Computed values

## Ca3Cu2Si4O14 (C2/c, no. 15)
r2SCAN meta-GGA results
electron mass 4° off the c-axis: 5.8 m_e
effective electron mass in the b direction: 31 m_e
electron effective mass m* along a direction tilted 4° from the reciprocal axis a*: 41 m_e

## K2LiPaS4 (P2/m)
r²SCAN+rVV10 results
effective electron mass in the b direction: 3.8 m_e

## Ba6Y2Ga4O15 (P2/c, no. 13)
r2SCAN meta-GGA results
electron effective mass m* along a direction tilted 5° from the reciprocal axis a*: 0.41 m_e
effective electron mass in the b direction: 0.53 m_e
electron mass 5° off the c-axis: 0.61 m_e

## CsKSnF4 (I4mm, no. 107)
r²SCAN+rVV10 results
m_e* in the ab plane: 0.84 m_e
electron effective mass along c: 32 m_e

## Tl3TbY2Te6 (C2/m, no. 12)
r²SCAN+rVV10 results
electron effective mass along a: 0.41 m_e
effective electron mass in the b direction: 0.41 m_e
effective mass of electrons along the ab-plane normal: 5.2 m_e

## C20H12N6O2 (P21/c, no. 14)
r²SCAN+rVV10 results
electron mass 5° off the a-axis: 1.6 m_e
effective electron mass in the b direction: 13 m_e
electron mass 5° off the ab-plane normal: 21 m_e

## Ba3GaS4Br (Pnma, no. 62)
r²SCAN+rVV10 results
electron effective mass along c: 0.63 m_e
effective electron mass in the b direction: 0.66 m_e
electron effective mass along a: 0.70 m_e

## Cs3Ca2PaS6 (C2/m, no. 12)
r²SCAN+rVV10 results
electron effective mass m* along a direction tilted 5° from the reciprocal axis a*: 46 m_e
effective electron mass in the b direction: 50 m_e